Simulation summary

Formula	Space group	Functional	Result
ScSeBr	No. 59	r²SCAN+rVV10	electron effective mass along a 1.0 m0; me*[010] 1.3 m0; electron effective mass along c 2.2 m0
Cu2ZnBr4	I-42m	r²SCAN+D3(BJ)	electron effective mass m* 0.27 m0